Calculated properties

## CrAsS4 (C2/m)
r2SCAN+rVV10 results
remark: other calculations of this phase find no net moment
magnetic moment per formula unit: 3.0 μB

## FePt4Zn (P4/mmm)
HSE06 results
remark: another spin order may be lower
net moment m per formula unit: 4.09 μB

## MnO (#8)
N12 results
total spin moment: 0.00 μB per formula unit

## MgBeH4 (#141)
r2SCAN results
total magnetic moment per formula unit: 0.00 μB

## breithauptite (NiSb) (#194)
revTPSS results
net moment m per formula unit: 0.00 μB

## MgCdCo2O4 (Pm)
PBE results
remark: another spin order may be lower
total spin moment: 6.05 μB/formula unit

## In5AsP4 (#115)
r2SCAN+rVV10 results
total spin moment per formula unit: 0.00 μB

## CePtSi (P-6m2)
PBE results
net magnetic moment: 0.00 μB/formula unit

## HoFeC (#131)
r2SCAN results
remark: 4f moments left out
net moment per formula unit: 0.00 μB

## YBO3 (#62)
r2SCAN+rVV10 results
net moment per formula unit: 0.00 μB

## MnRh3Sb4 (P63/mmc)
r2SCAN+rVV10 results
magnetic moment per formula unit: 0.00 μB

## SrZnO (Pbcm)
r2SCAN results
magnetic moment: 0.00 μB per formula unit

## Sc2SnO5 (#63)
r2SCAN results
net moment m per formula unit: 0.00 μB

## KRh2Sb2 (#139)
r2SCAN+rVV10 results
total spin moment: 0.00 μB per formula unit

## BaReO3Cl3 (#8)
r2SCAN+rVV10 results
magnetic moment: 0.00 μB/formula unit

## Al2NbVTe6 (P-1)
r2SCAN+rVV10 results
remark: the magnetic order is undecided
total spin moment: 0.00 μB/formula unit

## Mg16S15Br (I-43m)
r2SCANh results
total magnetic moment per formula unit: 0.00 μB

## LaCo4Ni3O12 (#204)
PBE+U results
remark: another spin order may be lower
net moment per formula unit: 11.0 μB

## CuNiPt2 (#2)
PBEsol results
remark: doubtful; another spin order may be lower
magnetic moment: 0.76 μB/formula unit

## HoMn2FeB2 (#191)
r2SCAN results
remark: 4f moments left out
magnetic moment per formula unit: 6.37 μB

## MnAg8Cu2 (#12)
HSE06 results
remark: another spin order may be lower
net moment m per formula unit: 4.52 μB

## Bi2(SeO3)3 (#14)
HSE06 results
net magnetic moment: 0.00 μB per formula unit

## Ba2InI (Cmcm)
r2SCAN+rVV10 results
total spin moment: 0.00 μB/formula unit

## D03-ordered Fe3Al
BEEF-vdW results
total spin moment: 6.39 μB per formula unit